Simulation summary

MoSc₂O₆ (No. 19) was studied in r2SCAN meta-GGA, where its D_calc equals 4.45 g/cm^3, its energy relative to competing phases equals 40 meV atom⁻¹ and its crystal binding energy relative to isolated atoms equals 6.48 eV per atom.